crystal; space group; system; theory; result
Sr2AuZn4Al3; P-4m2; -; DFT (r2SCAN); "plasma energy ħω_p 5.29 eV; Fermi velocity v_F (rms) 6.68 ×10⁵ m/s; ρλ 13.2 ×10⁻¹⁶ Ω m²; lowest plasma frequency ω_p 4.40 eV; maximum Drude plasma frequency 5.69 eV; best-axis ρλ 11.4 ×10⁻¹⁶ Ω m²"
zirconium nitride fluoride (1 0 0) surface; P2_1/c; F-terminated, with Zr beneath, from the bulk band edges; hybrid DFT (HSE06); surface ionization energy 6.28 eV
Co3TbB2; P6/mmm; -; DFT (r2SCAN); "absolute value of eQV_zz/h at the boron nucleus 0.199 MHz; highest B NQR frequency 0.100 MHz"
UCuLiTe3; P2_1/m; -; r2SCAN+rVV10; "occupied Te 5s band center relative to the Fermi level -11.18 eV; tellurium 5p occupation number per atom 4.5; occupied Te 5p band center relative to the Fermi level -2.74 eV"